formula & symmetry & theory & remark & result \\
\hline
triclinic NiCr₂SiO₆ & P1̄ & GGA-PBEsol & - & volume of the unit cell (Z = 2) 195.2 Å³ \\
monoclinic C₄HN₇O₃ & P2₁/c & r2SCAN+rVV10 & - & volume of the unit cell (Z = 4) 718.8 Å³; volume per atom 11.98 Å³ \\
Ni7Ge & P-6m2 & HSE & doubtful & volume of the unit cell (8 atoms) 90.25 Å³ \\
ZnO & P63mc & PBE+D3 & - & volume of the unit cell (16 atoms) 196.8 Å³ \\
tetragonal Sc₂Ru₄GaZn & P4/mmm & vdW-DF2 & - & volume of the unit cell 130.0 Å³; number of atoms in the cell 8 \\
orthorhombic Ag₂CuIn & Pmm2 & r²SCAN & doubtful: it relaxed to a cell whose proportions differ from the given one's by over 8% & volume of the unit cell 67.96 Å³; number of formula units Z 1 \\
MnCuZnAl & P4mm & GGA-PBE & - & volume of the unit cell 52.81 Å³; number of formula units Z 1; volume per atom 13.20 Å³ \\
rhombohedral Ba₂AuS₂Br & R3̄m & r²SCAN & - & volume of the unit cell (hexagonal axes) 681.9 Å³; number of atoms in the cell 18; volume per atom 37.88 Å³ \\
orthorhombic nickel arsenic sulfide (NiAsS) & Pmn2₁ & r2SCAN+rVV10 & - & volume of the unit cell 93.05 Å³; number of formula units Z 2 \\
zinc telluride (ZnTe) & - & LDA & - & volume of the unit cell (Z = 4) 222.5 Å³ \\
hexagonal Ta₂CTe₂ & P6₃mc & rev-vdW-DF2 & - & volume of the unit cell (10 atoms) 195.6 Å³; volume per atom 19.56 Å³ \\
LiAgTe & Cmme & rSCAN & - & volume of the unit cell (Z = 4) 325.2 Å³ \\
rock-salt HfC & Fm-3m & MACE-MPA-0 (machine-learned potential) & - & volume of the unit cell 100.6 Å³; number of formula units Z 4; volume per atom 12.57 Å³ \\
trigonal WMoSe₃Te & P3m1 & rev-vdW-DF2 & - & volume of the unit cell 260.3 Å³; number of formula units Z 2 \\
wurtzite-derived Zn₃WN₄ & - & HSE & - & volume of the unit cell 196.6 Å³; number of atoms in the cell 16 \\
alumotantite (aluminum tantalate) & - & r²SCAN & - & volume of the unit cell (24 atoms) 240.0 Å³ \\
trigonal Sr₂SnSe₃ & P3̄m1 & vdW-DF-cx & - & volume of the unit cell 177.8 Å³; number of atoms in the cell 6 \\
CsAcS2 & R-3m & r²SCAN & - & volume of the unit cell (hexagonal axes) 423.4 Å³; number of formula units Z 3 \\
orthorhombic YTiAu₆ & Pmm2 & GGA-PBEsol & - & volume of the unit cell 142.4 Å³; number of atoms in the cell 8 \\
orthorhombic ordered Hf₀.₅Ti₁.₅CrSi₂ & Amm2 & r²SCAN & - & volume of the unit cell 290.3 Å³; number of atoms in the cell 20 \\
inverse spinel zinc orthostannate & Imma & rigid-ion Morse (force field) & - & volume of the unit cell 316.4 Å³; number of formula units Z 4 \\
orthorhombic Ca₂SiSe₄ & Pnma & r²SCAN & - & volume of the unit cell (Z = 4) 794.9 Å³ \\
Cr3TiN4 & P-6m2 & r²SCAN & - & volume of the unit cell 67.04 Å³; number of formula units Z 1 \\
monoclinic Li₃MgCd₂P₃ & C2/m & r²SCAN & - & volume of the unit cell (36 atoms) 674.6 Å³; volume per atom 18.74 Å³ \\